TaV2Mo2 (R-3m) by r²SCAN -> interband ε2 (0.5 eV) 96, interband ε2 (0.75 eV) 83, interband ε2 (1 eV) 63, interband ε2 (1.25 eV) 40, interband ε2 (1.5 eV) 34, interband ε2 (2 eV) 29
V5MoSi2 (P-4m2) by r²SCAN -> formation energy -0.51 eV per atom
Ag3PdCl8 (silver palladium chloride) (R-3m) by r²SCAN+rVV10 -> field gradient Vzz (Ag) 4.50 ×10²¹ V/m², field gradient's asymmetry (Ag) 0.67
InAl4S7 (indium aluminum sulfide) (Pmn21), at 300 K by r²SCAN -> lattice thermal conductivity within one 100 nm grain (a) 1.3 W/(m K), lattice thermal conductivity within one 100 nm grain (b) 1.9 W/(m K), lattice thermal conductivity within one 100 nm grain (c) 2.4 W/(m K)
Mg2Ti3O8 (magnesium titanium oxide) (P63mc), missing oxygen atom, site 6c at 0.16 0.84 0.27 by r²SCAN with HSE06 band edges (remark: further charges may be stable) -> unpaired electrons (charge +2) 0.00, unpaired electrons (charge +1) 1
non-crystalline 67.5HfO2–16.6Al2O3–15.9La2O3 (mol%) by r²SCAN (remark: a learned potential made the glass) -> static dielectric constant 19.811
FrMn(HSO4)(SO4)·2H2O (P1) by r²SCAN+U -> electron mass (at 12° from the normal to the ac plane) 0.48 m_e, electron mass (at 12° from the normal to the bc plane) 0.49 m_e, electron mass (at 13° from c) 0.50 m_e
Rb2AgHg2Cl8 (rubidium silver mercury chloride) (C2/m) by r²SCAN+rVV10 -> density 4.52 g/cm³, energy above competing phases 12 meV/atom, cohesive energy 2.55 eV/atom
Rb2MnO3 (rubidium manganese oxide) (Cmcm) by r²SCAN + spin-orbit coupling -> orbital moments (spins along a, Mn) -0.021 μB
Al-Cr-Rh-Ga compound AlCrRh4Ga2 (P4/mmm), at 6 GPa by r²SCAN -> volume 13.1 Å³ per atom
O3-type NaCrS2, at 600 K by r²SCAN -> frequency below which heat is carried in 100 nm grains (50%) 117 cm-1, frequency below which heat is carried in 100 nm grains (90%) 254 cm-1
Sr-Mg-Zn compound SrMg2Zn2 (C2/m) by MACE-MPA-0 (machine-learned potential) -> volume 25.4 Å³ per atom